Calculated properties

At the DFT (r2SCAN) level, SrPt2 [Fd-3m] shows a Pt 5d orbital occupancy per atom of 9.2 and a band center ε_5d − EF of occupied Pt states of -3.23 eV.

According to DFT (r2SCAN), MnPd₆Sb₂ [C2/m, No. 12] has a Sb 5p orbital occupancy per atom of 3.4 and a band center ε_5p − EF of occupied Sb states of -4.59 eV.

At the r2SCAN+rVV10 level, C₁₂H₁₃Br₂N₃Pd [P1̄, No. 2] shows a N 2p orbital occupancy per atom of 3.1, a centre of gravity of the occupied N 2p states with respect to the top of the valence band of -5.80 eV, a H 1s orbital occupancy per atom of 0.7, a centre of gravity of the occupied H 1s states with respect to the top of the valence band of -5.87 eV, a Pd 4d orbital occupancy per atom of 8.8 and a centre of gravity of the occupied Pd 4d states with respect to the top of the valence band of -1.75 eV.

At the r2SCAN+U level, CrHO₈Se₃ [Pnma, No. 62] shows an O 2p orbital occupancy per atom of 4.8 and a centre of gravity of the occupied O 2p states with respect to the top of the valence band of -3.44 eV.

At the DFT (r2SCAN) level, F₇KPb₂Rb₂ [C2/m, No. 12] shows a Rb 4p orbital occupancy per atom of 6.0, a centre of gravity of the occupied Rb 4p states with respect to the top of the valence band of -9.63 eV, a K 3p orbital occupancy per atom of 6.0, a centre of gravity of the occupied K 3p states with respect to the top of the valence band of -12.33 eV, a Pb 6s orbital occupancy per atom of 1.8 and a centre of gravity of the occupied Pb 6s states with respect to the top of the valence band of -4.97 eV.

At the DFT (r2SCAN) level, Ni₂PtRhW [P2₁/m, No. 11] shows a Pt 5d orbital occupancy per atom of 8.9 and a band center ε_5d − EF of occupied Pt states of -4.26 eV.

At the DFT (r2SCAN) level, NiRh₂Ru [Pmmm, No. 47] shows a Ni 3d orbital occupancy per atom of 8.8, a band center ε_3d − EF of occupied Ni states of -1.94 eV, a Ru 4d orbital occupancy per atom of 7.1, a band center ε_4d − EF of occupied Ru states of -3.24 eV, a Rh 4d orbital occupancy per atom of 8.2 and a band center ε_4d − EF of occupied Rh states of -3.26 eV.

At the r2SCAN+rVV10 level, Cl₃FNp [C2/m, No. 12] shows a Np 6d orbital occupancy per atom of 1.5, a centre of gravity of the occupied Np 6d states with respect to the top of the valence band of -3.53 eV, a Np 5f orbital occupancy per atom of 3.8, a centre of gravity of the occupied Np 5f states with respect to the top of the valence band of -0.86 eV, a Cl 3p orbital occupancy per atom of 5.3 and a centre of gravity of the occupied Cl 3p states with respect to the top of the valence band of -2.38 eV.

According to DFT (r2SCAN), MoPt₁₄Zn [P4/mmm, No. 123] has a Mo 4d orbital occupancy per atom of 5.0, a band center ε_4d − EF of occupied Mo states of -3.55 eV, a Pt 5d orbital occupancy per atom of 8.9, a band center ε_5d − EF of occupied Pt states of -3.49 eV, a Zn 3d orbital occupancy per atom of 10 and a band center ε_3d − EF of occupied Zn states of -7.21 eV.

At the r2SCAN+rVV10 level, C₇H₁₀N₂O₆ [C2/c, No. 15] shows a C 2p orbital occupancy per atom of 2.3, a centre of gravity of the occupied C 2p states with respect to the top of the valence band of -5.11 eV, a H 1s orbital occupancy per atom of 0.6, a centre of gravity of the occupied H 1s states with respect to the top of the valence band of -5.59 eV, an O 2p orbital occupancy per atom of 4.7 and a centre of gravity of the occupied O 2p states with respect to the top of the valence band of -3.09 eV.

At the r2SCAN+U+rVV10 level, Cl₆IrNiRb [P312, No. 149] shows a Cl 3p orbital occupancy per atom of 5.5 and a centre of gravity of the occupied Cl 3p states with respect to the top of the valence band of -3.22 eV.

According to DFT (r2SCAN), Al₄Au₃PtSr₂ [P4̄m2, No. 115] has a Pt 5d orbital occupancy per atom of 9.2, a band center ε_5d − EF of occupied Pt states of -3.51 eV, an Au 5d orbital occupancy per atom of 9.6, a band center ε_5d − EF of occupied Au states of -5.44 eV, an Al 3p orbital occupancy per atom of 2.4 and a band center ε_3p − EF of occupied Al states of -3.08 eV.

At the r2SCAN+rVV10 level, Bi₂PSr₆ [P2₁/c, No. 14] shows a Bi 6s orbital occupancy per atom of 1.9, a centre of gravity of the occupied Bi 6s states with respect to the top of the valence band of -10.71 eV, a Bi 6p orbital occupancy per atom of 4.9, a centre of gravity of the occupied Bi 6p states with respect to the top of the valence band of -2.17 eV, a P 3p orbital occupancy per atom of 5.0 and a centre of gravity of the occupied P 3p states with respect to the top of the valence band of -2.30 eV.

According to DFT (r2SCAN), La2TiVS6 [P21/c] has a La 5d orbital occupancy per atom of 1.7, a La 4f orbital occupancy per atom of 0.2, a centre of gravity of the occupied La 4f states with respect to the top of the valence band of -2.39 eV, a Ti 3d orbital occupancy per atom of 2.6, a centre of gravity of the occupied Ti 3d states with respect to the top of the valence band of -3.58 eV and a V 3d orbital occupancy per atom of 3.7.

At the r2SCAN+U level, MnAsO₄·H₂O [C2/c, No. 15] shows an As 4p orbital occupancy per atom of 1.1, a centre of gravity of the occupied As 4p states with respect to the top of the valence band of -5.08 eV, an O 2p orbital occupancy per atom of 5.0 and a centre of gravity of the occupied O 2p states with respect to the top of the valence band of -3.09 eV.

According to r2SCAN+rVV10, C₂₂H₃₈O₆ [P1, No. 1] has a C 2p orbital occupancy per atom of 2.9, a centre of gravity of the occupied C 2p states with respect to the top of the valence band of -4.65 eV, a H 1s orbital occupancy per atom of 0.7, a centre of gravity of the occupied H 1s states with respect to the top of the valence band of -4.90 eV, an O 2p orbital occupancy per atom of 4.5 and a centre of gravity of the occupied O 2p states with respect to the top of the valence band of -3.61 eV.

According to r2SCAN+rVV10, LiSbBr4 [P2/m] has a Sb 5s orbital occupancy per atom of 2.0, a centre of gravity of the occupied Sb 5s states with respect to the top of the valence band of -7.82 eV, a Sb 5p orbital occupancy per atom of 2.1, a Br 4p orbital occupancy per atom of 5.4 and a centre of gravity of the occupied Br 4p states with respect to the top of the valence band of -2.24 eV.

According to DFT (r2SCAN), MgRh₃Sn₂ [Cmmm, No. 65] has a Rh 4d orbital occupancy per atom of 8.6, a band center ε_4d − EF of occupied Rh states of -2.77 eV, a Sn 5s orbital occupancy per atom of 1.3, a band center ε_5s − EF of occupied Sn states of -8.88 eV, a Sn 5p orbital occupancy per atom of 2.7 and a band center ε_5p − EF of occupied Sn states of -4.50 eV.

According to r2SCAN+rVV10, C8H16HgMnN12S8 [I-4] has a Hg 5d orbital occupancy per atom of 10, a centre of gravity of the occupied Hg 5d states with respect to the top of the valence band of -6.10 eV, a Mn 3d orbital occupancy per atom of 5.2, a centre of gravity of the occupied Mn 3d states with respect to the top of the valence band of -1.72 eV, a C 2p orbital occupancy per atom of 2.0 and a centre of gravity of the occupied C 2p states with respect to the top of the valence band of -5.25 eV.

At the DFT (r2SCAN) level, GaRhV [P6₃/mmc, No. 194] shows a Ga 4p orbital occupancy per atom of 2.3 and a band center ε_4p − EF of occupied Ga states of -3.66 eV.

At the DFT (r2SCAN) level, AgCaO₂ [C2/m, No. 12] shows an Ag 4d orbital occupancy per atom of 9.5, a band center ε_4d − EF of occupied Ag states of -4.04 eV, an O 2p orbital occupancy per atom of 5.2 and a band center ε_2p − EF of occupied O states of -3.19 eV.

At the DFT (r2SCAN) level, Sb₂Ta₃V₃ [R32, No. 155] shows a Ta 5d orbital occupancy per atom of 4.3, a band center ε_5d − EF of occupied Ta states of -2.14 eV, a V 3d orbital occupancy per atom of 4.0, a band center ε_3d − EF of occupied V states of -1.45 eV, a Sb 5s orbital occupancy per atom of 1.4 and a band center ε_5s − EF of occupied Sb states of -11.01 eV.

At the DFT (r2SCAN) level, Ba₂GaGePt₆ [R3̄m, No. 166] shows a Ba 5p orbital occupancy per atom of 6.0, a band center ε_5p − EF of occupied Ba states of -13.64 eV, a Pt 5d orbital occupancy per atom of 9.1, a band center ε_5d − EF of occupied Pt states of -3.18 eV, a Ga 4s orbital occupancy per atom of 1.2 and a band center ε_4s − EF of occupied Ga states of -7.46 eV.

According to DFT (r2SCAN), Al₉Fe₃Y₂ [C2/c, No. 15] has an Y 4d orbital occupancy per atom of 2.4, a band center ε_4d − EF of occupied Y states of -2.27 eV, a Fe 3d orbital occupancy per atom of 7.0, a band center ε_3d − EF of occupied Fe states of -1.91 eV, an Al 3p orbital occupancy per atom of 2.2 and a band center ε_3p − EF of occupied Al states of -3.35 eV.